Computed values

Bi<sub>2</sub>AlTe<sub>2</sub>Br<sub>5</sub> (P-1) by r2SCAN+D4 => net magnetic moment μ 0.00 μB per atom
Ca<sub>2</sub>Hg<sub>3</sub>Tl<sub>3</sub> (Im-3m) by r2SCAN meta-GGA => formation energy from the elements -0.34 eV/atom
LiRh2Sb (Fm-3m) by DFT (PBEsol) => mean linear thermal expansion coefficient at 300 K (full QHA, PBEsol) 10.9 ppm/°C, PBEsol share of the thermal expansion from γ > 0 modes offset by γ < 0 modes at 300 K 0.0 %
wolframite-type scandium niobate (P2/c) by HSE06, on the structure from r2SCAN+rVV10 => HSE06 electronic dielectric constant 4.60
YbAuAl (Pnma) by r2SCAN, harmonic => r2SCAN ratio of the top to the bottom of the first phonon gap (1 if gapless) 1.95, highest frequency in the r²SCAN phonon dispersion 277 1/cm, r2SCAN frequency of the lowest optical mode at Γ (negative values denote imaginary frequencies) 42 1/cm, centroid of the Au-projected phonon DOS calculated with r2SCAN 83 1/cm, one-dimensional root-mean-square displacement of gold at 298 K from r2SCAN 0.091 Å, one-dimensional root-mean-square displacement of gold at 0 K from r2SCAN 0.0343 Å
fluorite-type cobalt disilicide, +2% uniaxial strain along [110], other dimensions held by PET-MAD-S 1.6 (machine-learned potential) => energy difference ΔE with respect to the unstrained lattice 4.005 meV per atom, axial stress under uniaxial loading (tensile positive) 5.147 GPa
ArCsZnCl<sub>3</sub> (P2<sub>1</sub>) by HSE06 hybrid DFT => calculated minimum vertical gap between the valence and conduction bands 6.13 eV
CdBeSSe (R3m) by DFT (PBE) => m<sub>h</sub>* (harmonic average over directions) 0.388 m_e